TmLuCl6 [C2/c, monoclinic], (110) slab by r2SCAN → E_ads of CO (this calculation's functional) -0.55 eV